Within r2SCAN+rVV10, tetragonal Na4NpSe5 [I4/m, No. 87] is found to have a mean Bader basin volume (Na) of 9.3 Å³, a mean Bader basin volume (Np) of 19.2 Å³ and a mean Bader basin volume (Se) of 38.0 Å³.

hexagonal Na3Ba2B6O12F [P6_3/m, No. 176] was studied in r2SCAN, where its rms displacement along one axis at 0 K (Na) equals 0.066 Å, its rms displacement along one axis at 0 K (Ba) equals 0.039 Å, its rms displacement along one axis at 0 K (B) equals 0.057 Å, its rms displacement along one axis at 0 K (O) equals 0.064 Å and its rms displacement along one axis at 0 K (F) equals 0.067 Å.

Within r2SCAN with HSE06 band edges, O vacancy in Ba2PtZrO6 [Fm-3m] (remark: further charges may be stable) is found to have a zero phonon line (electron capture at charge +1) of 2.17 eV, a relaxation energy (electron capture at charge +1) of 0.83 eV, a mean phonon energy (electron capture at charge +1) of 54 meV, a lower bound on the Huang Rhys factor (electron capture at charge +1) of 15.3, a classical barrier to nonradiative capture (electron capture at charge +1) of 0.54 eV and an emission peak if radiative (electron capture at charge +1) of 1.34 eV.

Within r2SCAN+rVV10, triclinic ZnGa2TeSe3 [P1, No. 1] (T/K = 300) is found to have a frequency below which heat is carried (50%) of 39 cm-1 and a frequency below which heat is carried (90%) of 72 cm-1.

rhombohedral ScInSe2 [R-3m, No. 166] was studied in r2SCAN+rVV10, where its distance to the next valence band equals 1.52 eV.

orthorhombic LuSc2InGaN5 [Imm2, No. 44] was studied in r2SCAN (remark: doubtful: the cell and its end members may not have kept one structure), where its energy of mixing from Sc3InGaN5 and Lu3InGaN5 in the Imm2 structure equals 15.64 meV/atom.

Within HSE06, trigonal SrMg2(PO4)2 [P-3, No. 147] is found to have a calculated band gap of 6.69 eV.

Within r2SCAN, trigonal InGaP2 [P3m1, No. 156] ((0001) plane strained biaxially by -1.5%) is found to have a volume of 22.4 Å³ per atom.

monoclinic V3Co7 [C2/m, No. 12] was studied in r2SCAN, where its electrons per atom (filled shells, V 3d) equals 3.9, its band centre from the Fermi level (filled shells, V 3d) equals -2.68 eV, its electrons per atom (filled shells, Co 3d) equals 7.9 and its band centre from the Fermi level (filled shells, Co 3d) equals -2.33 eV.

amorphous Ti80Pb20 oxide was studied in r2SCAN+rVV10 (remark: a learned potential made the glass), where its electronic dielectric constant equals 5.42 and its static dielectric constant equals 32.2.

The neutral Y vacancy in rhombohedral Y2Ir3Ga [R-3m, No. 166] (24-atom simulation cell) was studied in r2SCAN, where its mean outward shift of the defect site's first shell of neighbours equals -0.042 Å and its largest shift of a host atom equals 0.618 Å.

Within r2SCAN+U, monoclinic MgMn4O8 [C2/m, No. 12] is found to have a formation energy of -2.06 eV per atom.

Within r2SCAN, monoclinic Mg3Ga2Sn2 [C2/m, No. 12] is found to have an absorption of a small sphere in water (400 to 700 nm) of 8.2 μm²/μm³ and an absorption of a small sphere in water (700 to 1350 nm) of 4.9 μm²/μm³.

orthorhombic HfCoP [Pnma, No. 62] was studied in r2SCAN, where its plasma frequency equals 0.95 eV, its rms Fermi velocity equals 2.47 ×10⁵ m/s, its resistivity times mean free path equals 149 ×10⁻¹⁶ Ω m², its lowest plasma frequency equals 0.79 eV, its highest plasma frequency equals 1.11 eV and its resistivity times mean free path along best axis equals 107 ×10⁻¹⁶ Ω m².

Within r2SCAN, rhombohedral KRhF6 [R-3, No. 148] (remark: without LO-TO splitting) is found to have a highest zone-center phonon frequency of 640 cm⁻¹.

K2NiF4-type Ca2GeO4 [I4/mmm] (+1.5% biaxial strain in the (001) plane) was studied in LDA, where its mean electron effective mass equals 0.46 electron masses.

Ir substituting for Fe in LiLa2FeO6 [R-3] (1 in 4) was studied in vdW-DF-cx (remark: not the ground state), where its net spin moment of the cell equals 11 μB and its largest spin moment on one atom equals 2.198 μB.

Within PBEsol, monoclinic NiWO4 (+2% equibiaxial strain in (001), other strain components zero) (remark: not the ground state) is found to have a net magnetic moment of 0.33 μB per atom.

orthorhombic BaCu2SiS4 [I222, No. 23] was studied in r2SCAN (remark: without LO-TO splitting), where its highest zone-center phonon frequency equals 502 cm⁻¹.

Within PBEsol+DMFT, orthorhombic RuNi2Cu2 [Imm2, No. 44] is found to have a largest lasting moment of a d shell in the paramagnet of 0.305 μB, a largest instantaneous moment of a d shell of 1.559 μB and a mass enhancement of the quasiparticles of 1.564.

monoclinic HfTaNb2S8 [C2/m, No. 12] was studied in vdW-DF-C09, where its density of states within about 0.4 eV of the Fermi level equals 0.379 states/eV per atom.

α-Al(100) on orthorhombic NaAlF4(010) was studied in r2SCAN+rVV10 with HSE06 band edges (remark: this method failed a lab check: a barrier's change between two metals on one substrate), where its electron barrier equals 3.73 eV and its hole barrier equals 5.56 eV.

Within r2SCAN, hexagonal Hf3Zr3AlSb2 [P-62m, No. 189] is found to have a permittivity at 633 nm (ε1) of -3.4 and a permittivity at 633 nm (ε2) of 23.

Within r2SCAN, tetragonal Fr2ZnF4 [I4/mmm, No. 139] is found to have a formation energy of -2.78 eV per atom.